Calculated properties

* Co1 Cu1 La1 P2(100) surface (space group I4̄m2), 3.9 Å film: PBEsol+DMFT Sommerfeld parameter γ 5.135 mJ/(mol K²)
* Mg3 Sc13 (space group Amm2): DFT (r2SCAN) energy above hull (E_hull) 40 meV per atom, cohesive energy 3.57 eV/atom, density of states at the Fermi level 1.00 per eV per atom, bare Sommerfeld coefficient 37.6 mJ/(mol K²), calculated density 2.78 g/cm3
* Ca5Ag2Al (space group I4/mcm): DFT (r2SCAN) energy above hull (E_hull) 0.0 meV per atom, cohesive energy 2.72 eV/atom, density of states at the Fermi level 0.58 per eV per atom, bare Sommerfeld coefficient 10.96 mJ/(mol K²), calculated density 3.08 g/cm3
* Ca1 H1 O2 V1 (space group P4/mmm): PBEsol+DMFT (remark: not the ground state) Sommerfeld parameter γ 23.715 mJ/(mol K²)
* Gd1 Pa1 Te4 (space group Imm2): r2SCAN+rVV10 energy above hull (E_hull) 0.0 meV per atom, cohesive energy 4.79 eV/atom, density of states at the Fermi level 0.22 per eV per atom, bare Sommerfeld coefficient 3.06 mJ/(mol K²), calculated density 8.18 g/cm3, heat of formation with spin-orbit effects included -1.265 eV/atom
* LuTlTe2 (space group R-3m): DFT-PBEsol lowest Γ-point phonon frequency excluding acoustic modes (imaginary reported as negative) 44.25 1/cm, orientation-averaged linear thermal expansion coefficient αL(300 K) 17.68 ppm/°C, linear thermal expansivity normal to the c-axis at 300 K 14.22 ppm/°C, αc at 300 K 24.58 ppm/°C, mean Gruneisen parameter ⟨γ⟩ (300 K) 1.536, Cp at 300 K 100.72 J/(mol K)
* Co2 Ni2 Pt1, thin (001)-oriented layer, about 8 Å thick ({110} on the underlying tetragonal axes), with Pd for the outermost Co: PBEsol+DMFT Sommerfeld parameter γ 74.15 mJ/(mol K²)
* Mn1 Zn1 Zr2 (space group P4/mmm): PBEsol+DMFT Sommerfeld parameter γ 12.260 mJ/(mol K²)
* amorphous Ge₀.₃₁Te₀.₅₆Se₀.₁₃: r2SCAN+rVV10 (remark: a learned potential made the glass) S_vib(300 K) 5.53 k_B per atom, zero-point vibrational energy 21.5 meV per atom
* Ca2 Co2 N3 (space group C2/m): PBEsol+DMFT Sommerfeld parameter γ 21.945 mJ/(mol K²)
* Al3 La2 Sc1 (space group R3̄m): DFT (r2SCAN) energy above hull (E_hull) 7 meV per atom, cohesive energy 4.24 eV/atom, density of states at the Fermi level 0.47 per eV per atom, bare Sommerfeld coefficient 6.60 mJ/(mol K²), calculated density 4.58 g/cm3
* silver zinc tin sulfide (Ag2ZnSnS4) (space group I4̄2m): PET-OMAD-S (machine-learned potential) lowest Γ-point phonon frequency excluding acoustic modes (imaginary reported as negative) 50.54 1/cm, orientation-averaged linear thermal expansion coefficient αL(300 K) 4.955 ppm/°C, mean Gruneisen parameter ⟨γ⟩ (300 K) 0.547, Cp at 300 K 184.88 J/(mol K), entropy at 298.15 K 290.40 J/(mol K)
* Pt4 Si4 Ti1 Zr2 (space group Immm), -2.4% uniaxial strain along [010]: PBEsol+DMFT Sommerfeld parameter γ 7.39 mJ/(mol K²)
* Al2 Co3 (space group R3̄m), -1.6% uniaxial strain along [0001]: PBEsol+DMFT Sommerfeld parameter γ 43.525 mJ/(mol K²)
* Al1 Si2 Y6 (space group Immm): DFT (r2SCAN) energy above hull (E_hull) 6 meV per atom, cohesive energy 4.75 eV/atom, density of states at the Fermi level 0.61 per eV per atom, bare Sommerfeld coefficient 13.05 mJ/(mol K²), calculated density 4.36 g/cm3
* B4 Ni4 Sc1 (space group P4₂/nmc): DFT (r2SCAN) energy above hull (E_hull) 48 meV per atom, cohesive energy 5.71 eV/atom, density of states at the Fermi level 0.59 per eV per atom, bare Sommerfeld coefficient 12.51 mJ/(mol K²), calculated density 6.38 g/cm3
* Rh1 Ta1 Zn2 (space group P4mm): DFT (r2SCAN) energy above hull (E_hull) 110 meV per atom, cohesive energy 4.38 eV/atom, density of states at the Fermi level 0.28 per eV per atom, bare Sommerfeld coefficient 2.64 mJ/(mol K²), calculated density 11.65 g/cm3, heat of formation with spin-orbit effects included -0.295 eV/atom
* Ag2 Cd1 S4 Sn1 (space group Pm): r2SCAN+rVV10 heat capacity Cv at 50 K 79.2 J/(mol K), heat capacity Cv at 100 K 126.4 J/(mol K), heat capacity Cv at 200 K 171.2 J/(mol K), heat capacity Cv at 298 K 185.6 J/(mol K), heat capacity Cv at 600 K 196.0 J/(mol K), heat capacity Cv at 1000 K 198.4 J/(mol K)
* Co5 Ga4 Mn1 (space group P4/mmm): DFT (r2SCAN) heat capacity Cv at 50 K 39 J/(mol K), heat capacity Cv at 100 K 132 J/(mol K), heat capacity Cv at 200 K 208 J/(mol K), heat capacity Cv at 298 K 230 J/(mol K), heat capacity Cv at 600 K 244 J/(mol K), heat capacity Cv at 1000 K 248 J/(mol K)
* Ca2 Pd1 Zn16 (space group R3m): DFT (r2SCAN) energy above hull (E_hull) 9 meV per atom, cohesive energy 1.94 eV/atom, density of states at the Fermi level 0.30 per eV per atom, bare Sommerfeld coefficient 13.5 mJ/(mol K²), calculated density 6.83 g/cm3
* Cu6 Sc5 Ti1 (space group Immm): DFT (r2SCAN) energy above hull (E_hull) 25 meV per atom, cohesive energy 4.24 eV/atom, density of states at the Fermi level 0.66 per eV per atom, bare Sommerfeld coefficient 18.6 mJ/(mol K²), calculated density 5.49 g/cm3
* B1 Cu2 S3 (space group Cmc2₁): DFT (r2SCAN) energy above hull (E_hull) 18 meV per atom, cohesive energy 4.21 eV/atom, density of states at the Fermi level 0.66 per eV per atom, bare Sommerfeld coefficient 9.36 mJ/(mol K²), calculated density 4.26 g/cm3
* inverse weberite ZnFeF₅·2H₂O: r2SCAN+U lattice vibrational entropy at 50 K 18 J/(mol K), lattice vibrational entropy at 100 K 68 J/(mol K), lattice vibrational entropy at 200 K 166 J/(mol K), lattice vibrational entropy at 298 K 247 J/(mol K), lattice vibrational entropy at 600 K 419 J/(mol K), lattice vibrational entropy at 1000 K 559 J/(mol K)
* Na3PtSb2 (space group Immm): r2SCAN+rVV10 energy above hull (E_hull) 31 meV per atom, cohesive energy 3.04 eV/atom, density of states at the Fermi level 0.26 per eV per atom, bare Sommerfeld coefficient 3.72 mJ/(mol K²), calculated density 5.67 g/cm3, heat of formation with spin-orbit effects included -0.513 eV/atom
* Al1 Mg3 Pt12 (space group P4/mmm): DFT (r2SCAN) energy above hull (E_hull) 4 meV per atom, cohesive energy 5.45 eV/atom, density of states at the Fermi level 0.82 per eV per atom, bare Sommerfeld coefficient 30.9 mJ/(mol K²), calculated density 16.84 g/cm3, heat of formation with spin-orbit effects included -0.619 eV/atom
* barium tetragermanate (BaGe4O9) (space group P321): r2SCAN, harmonic upper-to-lower edge frequency ratio of the lowest phonon band gap (r2SCAN, 1 if no gap) 1.11, zero-point energy (r2SCAN) 75.4 meV per atom, phonon entropy at 298 K calculated with r2SCAN 265 J/(mol K)
* Cu3Ga4Se8 (space group P-4): DFT (r2SCAN) energy above hull (E_hull) 8 meV per atom, cohesive energy 3.45 eV/atom, density of states at the Fermi level 0.46 per eV per atom, bare Sommerfeld coefficient 16.4 mJ/(mol K²), calculated density 5.39 g/cm3
* Au4 Nb1 Zn3 (space group P4/mmm): DFT (r2SCAN) energy above hull (E_hull) 11 meV per atom, cohesive energy 3.28 eV/atom, density of states at the Fermi level 0.37 per eV per atom, bare Sommerfeld coefficient 6.88 mJ/(mol K²), calculated density 13.9 g/cm3, heat of formation with spin-orbit effects included -0.224 eV/atom
* C (space group Fd-3m): DFT (r2SCAN) lattice vibrational entropy at 50 K 0.0 J/(mol K), lattice vibrational entropy at 100 K 0.1 J/(mol K), lattice vibrational entropy at 200 K 0.7 J/(mol K), lattice vibrational entropy at 298 K 2.3 J/(mol K), lattice vibrational entropy at 600 K 9.9 J/(mol K), lattice vibrational entropy at 1000 K 19.5 J/(mol K); vs experiment: standard entropy 0.568 cal/(mol K) (diamond, 298 K)
* ordered MgTe₀.₇₅Se₀.₂₅ (space group R3m): r2SCAN+rVV10 heat capacity Cv at 50 K 17.6 J/(mol K), heat capacity Cv at 100 K 31.2 J/(mol K), heat capacity Cv at 200 K 43.0 J/(mol K), heat capacity Cv at 298 K 46.6 J/(mol K), heat capacity Cv at 600 K 49.0 J/(mol K), heat capacity Cv at 1000 K 49.6 J/(mol K)
* Nb5 Si6 Ti5 (space group Amm2): DFT (r2SCAN) energy above hull (E_hull) 70 meV per atom, cohesive energy 5.96 eV/atom, density of states at the Fermi level 0.71 per eV per atom, bare Sommerfeld coefficient 26.7 mJ/(mol K²), calculated density 5.82 g/cm3
* Sc5 Sn3 (space group P6₃/mcm), element: Sc: a learned potential, harmonic, at constant volume, without any electrons' part, on a structure that the potential relaxed and DFT didn't harmonic heat capacity at 298 K by a learned potential 188.0 J/(mol K)